Calculated properties

With DFT (r2SCAN), we obtain for AgAu4Sn in C2/m an absorption of a small sphere in water (400 to 700 nm) of 21 μm²/μm³ and an absorption of a small sphere in water (700 to 1350 nm) of 2.3 μm²/μm³.

With rVV10, we obtain for FeS in P4/nmm a lowest optical phonon at the zone centre (negative if imaginary) of 242.9 cm⁻¹.

With hybrid DFT (HSE06), we obtain for an interstitial hydrogen atom in rock salt LaP in Fm-3m a transition level above valence band (+1/0) of 0.13 eV and a transition level below conduction band (+1/0) of 0.00 eV.

With DFT (r2SCAN), we obtain for Ba3CePu2O9 in P-3m1 an energy above hull of 45 meV/atom, a cohesive energy of 6.13 eV/atom, a density of 7.65 g/cm³ and a formation energy with spin-orbit coupling of -3.358 eV/atom.

Calculations on Co4CuGa11 in P2/m with DFT (r2SCAN) yield a shear modulus of 65.1 GPa, a Young's modulus of 164 GPa, a Poisson ratio of 0.26, a density of 7.32 g/cm³, a hydrostatic bulk modulus of 110 GPa and a universal anisotropy index of 0.56.

Calculations on YCmO4 in R-3m with hybrid DFT (HSE06) yield a calculated band gap of 0.00 eV.

Calculations on WSbO5 in P21 with r2SCAN+rVV10 yield an energy above competing phases of 15 meV/atom.

With r2SCAN+rVV10 with HSE06 band edges, we obtain for the cubic gallium phosphide (100)/tetragonal strontium tungstate (001) interface a valence offset (film less substrate) of 4.15 eV and a conduction offset (film less substrate) of 0.417 eV.

With r2SCAN+rVV10, we obtain for PdPtCl6 in C2/m a formation energy of -0.65 eV per atom.

With DFT (r2SCAN), we obtain for Bi25GaO39 in P1 a gap slope with pressure of -41.4 meV/GPa, a calculated gap slope with log volume of 2.00 eV and a hydrostatic bulk modulus of 48.2 GPa.

Calculations on PdAs2 in Pa-3 with DFT (r2SCAN) yield a calculated band gap of 0.00 eV.

With DFT (r2SCAN), we obtain for CaSc2Mg3 in P4/mmm a log moment slope with log volume of 0.41 and a hydrostatic bulk modulus of 40.5 GPa.